{"compound": "cubic PbVO3", "space_group": "Pm-3m", "method": "DFT (PBEsol)", "remark": "doubtful", "conventional cell volume [Å³]": 56.89, "number of formula units Z": 1}
{"compound": "Ga2BiAs", "space_group": "P-4m2", "method": "DFT (PBEsol)", "volume of the conventional unit cell [Å³]": 107.9, "number of formula units Z": 1, "volume per atom [Å³]": 26.98}
{"compound": "AuSn", "space_group": "I4/mmm", "method": "vdW-DF3-opt2", "unit-cell volume [Å³]": 187.3, "number of formula units Z": 4}
{"compound": "BaSrScBiO6", "space_group": "R3", "method": "DFT (r2SCAN)", "unit cell volume (hexagonal axes, 30 atoms) [Å³]": 431.8}
{"compound": "LiBiO2(OH)2", "space_group": "C2/c", "method": "r²SCAN+D4", "cell volume V (Z = 4) [Å³]": 337.3}
{"compound": "MoCoB2", "space_group": "Pnma", "method": "DFT (PBEsol)", "unit cell volume (Z = 4) [Å³]": 144.0}
{"compound": "B3N2P", "space_group": "C2/m", "method": "rev-vdW-DF2", "volume of the conventional unit cell (24 atoms) [Å³]": 264.8, "volume per atom [Å³]": 11.03}
{"compound": "Li2ReCl6", "space_group": "Pnnm", "method": "DFT (r2SCAN)", "unit cell volume (Z = 2) [Å³]": 392.9}
{"compound": "NbTi2Ru3", "space_group": "P4/mmm", "method": "OFR2", "cell volume V (6 atoms) [Å³]": 87.95}
{"compound": "ordered Hg0.5Cd0.5O", "space_group": "C2/m", "method": "r²SCAN+D4", "unit-cell volume (8 atoms) [Å³]": 123.2}
{"compound": "Rb2IBrF2", "space_group": "Cmcm", "method": "hybrid DFT (HSE06)", "volume of the unit cell (Z = 4) [Å³]": 710.5, "volume per atom [Å³]": 29.60}
{"compound": "Zn5SeTe4", "space_group": "I-4", "method": "DFT (PBEsol)", "unit-cell volume [Å³]": 534.3, "number of formula units Z": 2}
{"compound": "GeO2", "space_group": "P63/mmc", "method": "MACE-MPA-0+D3(BJ) (machine-learned potential)", "conventional cell volume (Z = 4) [Å³]": 254.6}
{"compound": "Sc3Co2Si3", "space_group": "Cmcm", "method": "DFT (r2SCAN)", "unit-cell volume (32 atoms) [Å³]": 497.9}
{"compound": "Ba2Rh", "space_group": "Fm-3m", "method": "optPBE-vdW", "volume of the unit cell (Z = 4) [Å³]": 433.8}
{"compound": "Pd6PbTe2", "space_group": "I4mm", "method": "DFT (r2SCAN)", "cell volume V (Z = 2) [Å³]": 349.4}